Simulation summary

According to r²SCAN, cubic ordered GaSb0.75As0.25 (P-43m) has an e-ph coupling parameter for 0.05 doped holes per atom using the r²SCAN functional of 0.221, a logarithmic average frequency of the Eliashberg function α²F(ω) from r2SCAN with 0.05 doped holes per atom of 14.4 meV, a r2SCAN superconducting transition temperature from anisotropic theory with 0.05 holes per atom of 0.0 K and a r2SCAN superconducting transition temperature at a doping of 0.05 holes per atom of 0.0 K.
According to r²SCAN, tetragonal CuIn2AsTe2 (I-4m2) has an e-ph coupling parameter for 0.05 doped holes per atom using the r²SCAN functional of 0.154, a logarithmic average frequency of the Eliashberg function α²F(ω) from r2SCAN with 0.05 doped holes per atom of 7.9 meV, a r2SCAN superconducting transition temperature from anisotropic theory with 0.05 holes per atom of 0.0 K and a r2SCAN superconducting transition temperature at a doping of 0.05 holes per atom of 0.0 K.